Calculated properties

PBE0 gives the S_{O} defect (site 2 of 3) in NaGeSbO₅ (No. 15) (sublattice concentration 1/20) a computed maximum bandgap in the neighbourhood of the Fermi energy of 3.905 eV and a computed energy of the lowest unoccupied state relative to the highest occupied state of 3.905 eV.
r2SCAN+rVV10 gives Bi₂ZnBa (No. 139) a volume-normalized absorption cross section of a small nanosphere in water (400–700 nm) of 10 μm²/μm³ and a volume-normalized absorption cross section of a small nanosphere in water (700–1350 nm) of 9.7 μm²/μm³.
r2SCAN predicts that Ag₂RuW (No. 40) (remark: doubtful) has a λ_e-ph of 0.366 and a 300 K electron mean free path of 4.547 nm.
r2SCAN predicts that Ir₂MgSc₂ (No. 71) has an absorptive part of the interband relative permittivity at 0.5 eV of 36, an absorptive part of the interband relative permittivity at 0.75 eV of 43, an absorptive part of the interband relative permittivity at 1 eV of 30, an absorptive part of the interband relative permittivity at 1.25 eV of 21, an absorptive part of the interband relative permittivity at 1.5 eV of 17 and an absorptive part of the interband relative permittivity at 2 eV of 17.
r2SCAN+rVV10 predicts that Cs2Cd2Te2Se (C2/m) has an electron effective mass along b of 0.21 m_0, an electron effective mass along a direction 7° from [100] of 0.45 m_0 and an electron mass 7° off the ab-plane normal of 3.5 m_0.
diffusion Monte Carlo on cohesion (with LDA's fixed nodes, against r2SCAN+rVV10) gives Be4P2S (P42/nmc) a DMC correction to the cohesive energy of -0.36 eV/atom.
PBEsol gives ReV₈Ge(103̄) (No. 10) a surface energy σ of 2.77 J/m2.
r2SCAN+rVV10 predicts that luzonite-type In3GaAs4 (P-43m) (at 300 K) has a phonon frequency below which 50% of the heat is carried of 39 cm^-1 and a phonon frequency below which 90% of the heat is carried of 86 cm^-1.
r2SCAN+rVV10 with HSE06 band edges predicts that F vacancy in SbOF3 (P-1) (site 2i at 0.4 0.13 0.27) has a (+/0) CTL above the VBM of 2.98 eV, a (+/0) CTL below the CBM of 1.91 eV, a (0/−) CTL above the VBM of 3.21 eV and a (0/−) CTL below the CBM of 1.69 eV.
HSE06 predicts that Ta₂Sn₂Pb₄O₁₃ (No. 44) has a computed E_gap of 2.47 eV.
SCAN gives the V_{Ga}× defect (site 1 of 2) in Ga₂In₅PSb₆ (No. 8) (42-site supercell) (remark: doubtful) a total magnetic moment per cell of 0.925 μB.
r2SCAN+rVV10 gives C₃₆H₂₈Fe₃N₁₀S₂ (No. 2) an E_hull of 266 meV/atom, an energy of cohesion of 5.15 eV/atom and a crystallographic density D_x of 1.72 g/cm^3.
r2SCAN predicts that Zr2Rh3Si4 (Cmce) has a worst-axis resistivity scaling figure of merit ρ_0 × λ of 28.4 ×10⁻¹⁶ Ω m².
r2SCAN, against HSE06's band edges predicts that interstitial Si in Y2HfO5 (Cmcm) has a donor transition level below the conduction band minimum of 1.58 eV, an acceptor transition level relative to the valence band maximum of 4.66 eV and a depth of the deepest CTL from the closest band edge of 2.73 eV.
r2SCAN predicts that Cu₁₃As₂ (No. 2) has a Cu–As nearest-neighbor distance of 2.45 Å and a d_NN(Cu–Cu) of 2.48 Å.
HSE06 predicts that amorphous Si₂₈Sr₁₂.₆O₄₁N₁₈.₄ (remark: a learned potential made the glass) has a computed band gap E_g including band-tail states of 4.338 eV.